Simulation summary

At the PBEsol level, dipotassium monoxide [Pnma, #62] shows an extinction coefficient κ (λ = 193 nm) of 0.891.
According to PBEsol, Nb2O5 [Pnma] (remark: doubtful) has an extinction coefficient κ (λ = 193 nm) of 1.210.